Computed values

crystal  space group  functional  result  experiment
La$_2$RhZn$_5$  Cmcm  DFT (r2SCAN)  formation energy relative to the convex hull 67 meV per atom; atomisation energy per atom 3.02 eV per atom; DOS at the Fermi level 0.61 per eV per atom; γ$_{bare}$ 11.52 mJ/(mol K²); density ρ 7.33 g cm⁻³  -
ScRuIr$_2$B  P4/mmm  DFT (r2SCAN)  formation energy relative to the convex hull 87 meV per atom; atomisation energy per atom 6.81 eV per atom; DOS at the Fermi level 0.27 per eV per atom; γ$_{bare}$ 3.25 mJ/(mol K²); density ρ 13.01 g cm⁻³; formation energy with SOC -0.640 eV per atom  -
Ca$_2$AlSi  P2$_1$/m  DFT (r2SCAN)  formation energy relative to the convex hull 35 meV per atom; atomisation energy per atom 3.57 eV per atom; DOS at the Fermi level 0.41 per eV per atom; γ$_{bare}$ 3.84 mJ/(mol K²); density ρ 2.15 g cm⁻³  -
PbMnO$_3$  Pm$\bar{3}$m  r²SCAN+U  formation energy relative to the convex hull 146 meV per atom; DOS at the Fermi level 0.33 per eV per atom; γ$_{bare}$ 3.95 mJ/(mol K²); density ρ 9.01 g cm⁻³; formation energy with SOC -1.485 eV per atom  -
AuZnSn2  #160  DFT (r2SCAN)  formation energy relative to the convex hull 144 meV per atom; atomisation energy per atom 2.83 eV per atom; DOS at the Fermi level 0.40 per eV per atom; γ$_{bare}$ 3.80 mJ/(mol K²); density ρ 9.04 g cm⁻³; formation energy with SOC 0.022 eV per atom  -
NiAs-type CrSe  -  DFT (r2SCAN)  formation energy relative to the convex hull 38 meV per atom; atomisation energy per atom 3.69 eV per atom; DOS at the Fermi level 0.32 per eV per atom; γ$_{bare}$ 1.50 mJ/(mol K²); density ρ 5.65 g cm⁻³  density 6.1 g/cm³ (hexagonal, 298 K)
ScPSe  Pnma  DFT (r2SCAN)  formation energy relative to the convex hull 71 meV per atom; atomisation energy per atom 4.71 eV per atom; DOS at the Fermi level 0.04 per eV per atom; γ$_{bare}$ 0.27 mJ/(mol K²); density ρ 4.66 g cm⁻³  -
TmAlSi  Cmcm  DFT (r2SCAN)  formation energy relative to the convex hull 0.0 meV per atom; DOS at the Fermi level 0.27 per eV per atom; γ$_{bare}$ 1.89 mJ/(mol K²); density ρ 6.60 g cm⁻³  -